Simulation summary

| Crystal | Symmetry | Method | Result |
|---|---|---|---|
| BaAg2SiO4 | I-42m | r2SCAN | ΔE_hull 65 meV per atom; E_coh 4.99 eV per atom; ρ_calc 6.29 g cm⁻³ |
| rhombohedral OsRaF6 | R-3m | r2SCAN | ΔE_hull 0.0 meV per atom; E_coh 4.66 eV per atom; ρ_calc 7.06 g cm⁻³; ΔHf (incl. SOC) -2.803 eV per atom |
| cubic TaYBa2S6 | Fm-3m | r2SCAN+rVV10 | ΔE_hull 76 meV per atom; E_coh 5.56 eV per atom; ρ_calc 4.79 g cm⁻³; ΔHf (incl. SOC) -1.995 eV per atom |
| monoclinic InCdLiBr4 | P21/m | r2SCAN+rVV10 | ΔE_hull 79 meV per atom; E_coh 2.73 eV per atom; ρ_calc 4.55 g cm⁻³ |
| orthorhombic cesium copper tribromide | C2221 | r2SCAN+U+rVV10 | ΔE_hull 0.0 meV per atom; ρ_calc 4.84 g cm⁻³ |
| monoclinic C13H9N3O2 | P21 | r2SCAN+rVV10 | ΔE_hull 371 meV per atom; E_coh 5.21 eV per atom; ρ_calc 1.56 g cm⁻³ |
| triclinic C10H8Cl2N2O3S2Sb2 | P-1 | r2SCAN+rVV10 | ΔE_hull 331 meV per atom; E_coh 4.65 eV per atom; ρ_calc 2.40 g cm⁻³; ΔHf (incl. SOC) -0.223 eV per atom |
| monoclinic PuLaNBr3 | C2/m | r2SCAN+rVV10 | ΔE_hull 16 meV per atom; E_coh 4.91 eV per atom; ρ_calc 6.39 g cm⁻³; ΔHf (incl. SOC) -2.037 eV per atom |